DFT results

CrPTa [P6̄2m, #189]
functional: r2SCAN
unit cell volume: 120.5 Å³
number of formula units Z: 3

BiInTe₂ [R3m, #160]
functional: HSE06
cell volume (hexagonal axes, 12 atoms): 421.9 Å³
volume per atom: 35.16 Å³

KSbZn [P6₃/mmc, #194]
functional: optB86b-vdW
cell volume V: 184.2 Å³
number of formula units Z: 2
volume per atom: 30.70 Å³

m-zirconium dioxide
functional: rigid-ion Morse (force field)
cell volume V: 141.6 Å³
number of atoms in the cell: 12

full-Heusler MnPd₂Sb
functional: MACE-MPA-0 (machine-learned potential)
cell volume V: 271.8 Å³
number of formula units Z: 4

NiPdSi [P6̄2m, #189]
functional: LDA
unit cell volume: 107.9 Å³
number of atoms in the cell: 9
volume per atom: 11.99 Å³

AlKTe₂ [I4̄2d, #122]
functional: r2SCAN
cell volume V (16 atoms): 581.7 Å³
volume per atom: 36.36 Å³

BrClK₂ [R3̄m, #166]
functional: PET-MAD-S 1.6 (machine-learned potential)
volume of the unit cell (hexagonal axes, 12 atoms): 402.0 Å³

C₁₆H₁₁NOS₂ [P1̄, #2]
functional: r2SCAN+rVV10
cell volume V (62 atoms): 649.8 Å³

Na3AsSe4 [I-43m]
functional: PET-OMAD-S (machine-learned potential)
conventional cell volume: 387.7 Å³
number of atoms in the cell: 16

NaO₁₂Ru₃Sr₄ [P2₁/c, #14]
functional: r2SCAN
cell volume: 503.6 Å³
number of atoms in the cell: 40

NdCoNi2B4 [Pm]
functional: SevenNet-l3i5 (machine-learned potential)
cell volume: 84.96 Å³
number of formula units Z: 1

NiBi6Br [C2/m]
functional: r2SCAN+rVV10
conventional cell volume: 1023 Å³
number of formula units Z: 4

HfTiPd2Cu2Al2 [P-4m2]
functional: SCAN+rVV10
cell volume V: 116.2 Å³
number of formula units Z: 1

AlGaMgSSe₂Te [P1, #1]
functional: HSE06
volume of the unit cell: 184.5 Å³
number of formula units Z: 1

TaW₈Zr₃ [P3m1, #156]
functional: PET-OMat-S (machine-learned potential)
volume of the conventional unit cell: 221.2 Å³
number of atoms in the cell: 12
volume per atom: 18.43 Å³